First-principles data

At the r2SCAN meta-GGA level, Mg3(BO3)2 (Pnnm) shows a cell volume of 203.9 Å³, a number of atoms in the cell of 22 and a volume per atom of 9.270 Å³. According to HSE06 hybrid DFT, dimagnesium silicide (P4/nmm) has a conventional cell volume (Z = 2) of 119.2 Å³ and a volume per atom of 19.87 Å³. According to PET-OMAD-S (machine-learned potential), HfTi3O8 (Pm) has a conventional cell volume of 208.5 Å³ and a number of formula units Z of 1. According to r2SCAN meta-GGA, K2CuCdF6 (P4/mmm) has a cell volume V of 148.8 Å³, a number of atoms in the cell of 10 and a volume per atom of 14.88 Å³. At the r2SCAN meta-GGA level, CeRu2SiC (Cmcm) shows a volume of the unit cell of 310.0 Å³ and a number of formula units Z of 4. According to PET-OMAD-S (machine-learned potential), Zr3InN (Pm-3m) has a unit cell volume (5 atoms) of 88.96 Å³. At the MACE-MPA-0 (machine-learned potential) level, MgZnO2 (R3m) shows a unit cell volume (hexagonal axes) of 147.6 Å³, a number of atoms in the cell of 12 and a volume per atom of 12.30 Å³. At the r2SCAN meta-GGA level, tin(IV) oxide (P3_221) shows a cell volume V (Z = 3) of 150.5 Å³ and a volume per atom of 16.73 Å³. According to r²SCAN+U, CrV2O6 (Pc) has a conventional cell volume of 178.9 Å³, a number of formula units Z of 2 and a volume per atom of 9.940 Å³. According to rSCAN, TaIrGe (F-43m) has a volume of the conventional unit cell (12 atoms) of 213.7 Å³ and a volume per atom of 17.81 Å³. At the MACE-MPA-0 (machine-learned potential) level, MgSiB4 (Immm) shows a unit cell volume (Z = 2) of 108.0 Å³. According to HSE06 hybrid DFT, MgSnPAs (I212121) has a conventional cell volume of 418.6 Å³, a number of atoms in the cell of 16 and a volume per atom of 26.16 Å³. At the HSE06 hybrid DFT level, Pb2TeSe (Pmmm) shows a unit cell volume of 384.0 Å³, a number of formula units Z of 3 and a volume per atom of 32.00 Å³. According to PET-OMat-S (machine-learned potential), Rh2Au (P-3m1) has a volume of the conventional unit cell of 46.10 Å³ and a number of atoms in the cell of 3. According to PET-OMat-S (machine-learned potential), Ruddlesden-Popper Ba2ZrO4 (I4/mmm) has a cell volume V (14 atoms) of 243.4 Å³ and a volume per atom of 17.39 Å³. According to r2SCAN meta-GGA, Fe3RhO6 (Pna21) has a volume of the unit cell (40 atoms) of 427.2 Å³. According to PBE+D3(BJ), HfTaSe4 (P2/m) has a unit cell volume (6 atoms) of 134.5 Å³. According to DFT (PBEsol), NaRbAu2 (P4/mmm) has a volume of the unit cell of 104.7 Å³ and a number of atoms in the cell of 4. According to DFT (PBEsol), AgCu2PTe4 (I-42m) has a unit-cell volume (16 atoms) of 420.3 Å³. According to optB88-vdW, ZnPbGe4N2 (P-6m2) has a unit cell volume (8 atoms) of 148.4 Å³. According to r²SCAN+rVV10, Sr8As3PBr4 (R-3m) has a unit cell volume (hexagonal axes) of 1547 Å³ and a number of formula units Z of 3. At the DFT (PBEsol) level, Sr2Ag2SeTeF2 (Cmm2) shows a volume of the unit cell (48 atoms) of 990.4 Å³ and a volume per atom of 20.63 Å³. According to DFT (PBEsol), NiPtAl5 (R3m) has a cell volume V (hexagonal axes) of 308.4 Å³, a number of formula units Z of 3 and a volume per atom of 14.68 Å³. According to HSE06 hybrid DFT, Zr3BC3 (P4/mmm) has a unit cell volume (Z = 1) of 85.54 Å³ and a volume per atom of 12.22 Å³.